First-principles data

CaCuF6 [R-3m] was studied in DFT-r2SCAN, where its unit cell volume (hexagonal axes) equals 273.4 Å³ and its number of formula units Z equals 3.
Ac2S5Sr2 [Cmce] was studied in r²SCAN+rVV10, where its unit cell volume (Z = 4) equals 960.8 Å³.
Within SevenNet-l3i5 (machine-learned potential), Mg5S4Se [R3m] is found to have a unit cell volume (hexagonal axes, 30 atoms) of 715.6 Å³.
Within r²SCAN+rVV10, SnS3 [P1] is found to have a unit cell volume of 590.4 Å³ and a number of formula units Z of 6.
AgNi5 [Pmmm] was studied in BEEF-vdW, where its unit cell volume (Z = 1) equals 74.08 Å³.
Al5P2As2Sb [I-4m2] was studied in PET-OMAD-S (machine-learned potential), where its unit cell volume equals 459.3 Å³ and its number of formula units Z equals 2.
BaN2 [C2/c] was studied in DFT-r2SCAN, where its unit cell volume equals 221.6 Å³, its number of atoms in the cell equals 12 and its volume per atom equals 18.47 Å³.
AuHfIn [P6_3/mmc] was studied in DFT-r2SCAN, where its unit cell volume (Z = 2) equals 118.7 Å³.
Within DFT (LDA), As2Ga2InN [Imm2] is found to have a unit cell volume of 234.5 Å³ and a number of atoms in the cell of 12.
Within DFT (LDA), Ga2P2Sr [P6_3/mmc] is found to have a unit cell volume of 212.0 Å³ and a number of formula units Z of 2.
OPb [Fm-3m] was studied in PBE0, where its unit cell volume (Z = 4) equals 140.7 Å³.
Hg-1234 (Ba2Ca3Cu4HgO10) was studied in DFT-r2SCAN, where its unit cell volume equals 283.8 Å³ and its number of formula units Z equals 1.
InAgO [C2/c] was studied in SevenNet-0 (machine-learned potential), where its unit cell volume equals 483.9 Å³ and its number of formula units Z equals 8.
U2RuC2 [I4/mmm] was studied in DFT-PBEsol, where its unit cell volume equals 142.1 Å³, its number of formula units Z equals 2 and its volume per atom equals 14.21 Å³.
Within MACE-MPA-0+D3(BJ) (machine-learned potential), KPZn [P-6m2] is found to have a unit cell volume of 72.00 Å³ and a number of atoms in the cell of 3.
Within PET-OMat-S (machine-learned potential), RhRuScZr [F-43m] is found to have a unit cell volume (Z = 4) of 275.5 Å³ and a volume per atom of 17.22 Å³.
Within DFT-PBEsol, CuSi3Th2 [P-6m2] is found to have a unit cell volume of 117.8 Å³, a number of atoms in the cell of 6 and a volume per atom of 19.64 Å³.
Within DFT-PBE, rock-salt CNb is found to have a unit cell volume of 90.98 Å³ and a number of formula units Z of 4.
SrHfO3 [Pnma] was studied in vdW-DF3-opt2, where its unit cell volume (Z = 4) equals 273.0 Å³.
Within SevenNet-l3i5 (machine-learned potential), GaNaNi2 [P6_3/mmc] is found to have a unit cell volume of 151.4 Å³, a number of formula units Z of 2 and a volume per atom of 18.93 Å³.
V4AlC2 [Cmcm] was studied in DFT-r2SCAN, where its unit cell volume equals 315.6 Å³ and its number of formula units Z equals 4.
Within PBEsol+D3, CdTe2Zn [P3m1] is found to have a unit cell volume (4 atoms) of 119.6 Å³.
Within r²SCAN+rVV10, Ba2F2MnTe2 [P-4m2] is found to have a unit cell volume (7 atoms) of 188.8 Å³.
Within r²SCAN+D3(BJ), Ag2Al4Cu [Imm2] is found to have a unit cell volume (14 atoms) of 212.5 Å³ and a volume per atom of 15.18 Å³.
MoO5Zr [C2/c] was studied in DFT-r2SCAN, where its unit cell volume equals 461.7 Å³ and its number of atoms in the cell equals 28.
Within DFT-HSE06, Ag2BaGeSSe3 [Cm] is found to have a unit cell volume of 421.2 Å³ and a number of formula units Z of 2.
La3Si2 [P4/mbm] was studied in DFT-r2SCAN, where its unit cell volume equals 282.4 Å³ and its number of atoms in the cell equals 10.
Within DFT-PBE, CaMnSi [P4/nmm] is found to have a unit cell volume (Z = 2) of 120.1 Å³.
BNi6Si2 [P-62m] was studied in DFT (LDA), where its unit cell volume equals 87.61 Å³ and its number of atoms in the cell equals 9.
HfN2Sr [P4/nmm] was studied in DFT-r2SCAN, where its unit cell volume (Z = 2) equals 133.3 Å³ and its volume per atom equals 16.66 Å³.
In2SSe [P-6m2] was studied in r²SCAN+rVV10, where its unit cell volume equals 224.2 Å³ and its number of formula units Z equals 2.
Sr2V2O7 [C2/m] was studied in DFT-PBEsol, where its unit cell volume (Z = 2) equals 357.0 Å³.